Simulation summary

1. Ti₂₀CaBa₇O₃₆ (P1, #1): r²SCAN+U incompressibility 152 GPa
2. PdRh₂La₂Si₃ (Amm2, #38): r²SCAN incompressibility 129 GPa
3. YWB4 (Pbam): r²SCAN+rVV10 incompressibility 232 GPa
4. Ti₄GaC₂Bi (P-6m2, #187): r²SCAN incompressibility 135 GPa
5. HgMn₃S₄ (Pmm2, #25): PET-OMat-S (machine-learned potential) (remark: not the ground state) incompressibility 56 GPa
6. Ru2Sn3 (P-4c2): r²SCAN incompressibility 140 GPa
7. NiPtS4 (P2/m): r²SCAN+rVV10 incompressibility 48 GPa
8. BiTeF (P3m1, #156): SevenNet-l3i5+D3(BJ) (machine-learned potential) incompressibility 38 GPa
9. Sr2Pd4InGe3 (P-4m2): r²SCAN incompressibility 89 GPa
10. Mn6FeAlO2 (Fm-3m): GGA-PBEsol incompressibility 92 GPa
11. Sc2ZrAlN (P4/mmm): r²SCAN incompressibility 128 GPa
12. Al₂CaC₂ (P-3m1, #164): GGA-PBEsol incompressibility 130 GPa